(001) Al15ZrHfPa3Lu20C32 surface (space group Cm)
functional: r²SCAN
remark: on the HfAl7 side of (001), C next to Hf, H to C and Hf
kinetic barrier to dissociative adsorption of CH4 gas with the r2SCAN meta-GGA: 0.54 eV
r2SCAN activation energy for dissociation of adsorbed CH4: 0.94 eV
transition-state (TS) energy for CH4 splitting at the r2SCAN level: 0.54 eV